DFT results

With r²SCAN+rVV10, we obtain for Si1 Te1 Th1 (I4/mmm) a magnetic moment of 0.0 Bohr magnetons per atom.
With r²SCAN+D3(BJ), we obtain for S4 Se2 V3 (P3m1) a theoretical VBM–CBM gap of 0.0 eV.
With r2SCAN, we obtain for the (001) facet of Ce3 Ge4 Li4 (Immm) (a half layer of Ce termination above 2 Li and, on the other side, a half layer of Ce termination above CeGe2) a mean surface energy γ of 1.01 J m-2 and a half the trace of the mean surface stress tensor (tensile positive) of 0.6 N/m.
Calculations on B1 O7 P1 Zn3 (Cm) with r2SCAN yield a dimensionless Fröhlich coupling strength for electrons of 2.48, a polaron binding energy for electrons of 142 meV, an electron polaron mass of 0.73 m₀ and an average ħω_LO of 55 meV.